{"compound": "La8P3Se4F", "space_group": "R-3m, #166", "method": "r2SCAN+rVV10", "E_hull [meV/atom]": 73, "E_coh [eV/atom]": 5.70, "DOS(E_F) [per eV per atom]": 0.48, "Sommerfeld parameter γ from the bare DOS at E_F [mJ/(mol K²)]": 18.1, "mass density [g/cm^3]": 5.94}
{"compound": "La3IrPd2", "space_group": "Cmmm", "method": "DFT-r2SCAN", "E_hull [meV/atom]": 81, "E_coh [eV/atom]": 5.29, "DOS(E_F) [per eV per atom]": 0.54, "Sommerfeld parameter γ from the bare DOS at E_F [mJ/(mol K²)]": 7.56, "mass density [g/cm^3]": 9.44, "formation energy with SOC [eV/atom]": -0.756}
{"compound": "NiSr3Ba", "space_group": "I4mm, #107", "method": "r2SCAN+rVV10", "E_hull [meV/atom]": 55, "E_coh [eV/atom]": 2.56, "DOS(E_F) [per eV per atom]": 0.65, "Sommerfeld parameter γ from the bare DOS at E_F [mJ/(mol K²)]": 7.65, "mass density [g/cm^3]": 3.38}
{"compound": "SnAu6Ba12", "space_group": "Im-3, #204", "method": "DFT-r2SCAN", "E_hull [meV/atom]": 37, "E_coh [eV/atom]": 3.15, "DOS(E_F) [per eV per atom]": 0.76, "Sommerfeld parameter γ from the bare DOS at E_F [mJ/(mol K²)]": 34.0, "mass density [g/cm^3]": 6.33, "formation energy with SOC [eV/atom]": -0.605}